{"formula": "CoVAsO6", "sg": "P-31c", "xc": "r2SCAN+U", "quadrupole coupling size (V) [MHz]": 3.37, "highest NQR line (V) [MHz]": 0.723, "field gradient Vzz (As) [×10²¹ V/m²]": 0.28, "field gradient's asymmetry (As)": 0.00, "quadrupole coupling size (As) [MHz]": 2.10, "highest NQR line (As) [MHz]": 1.05}
{"formula": "TiNb2In", "sg": "P4/mmm", "xc": "r2SCAN", "quadrupole coupling size (Nb) [MHz]": 25.2, "highest NQR line (Nb) [MHz]": 4.10, "field gradient Vzz (In) [×10²¹ V/m²]": -4.84, "field gradient's asymmetry (In)": 0.00, "quadrupole coupling size (In) [MHz]": 90.3, "highest NQR line (In) [MHz]": 15.0}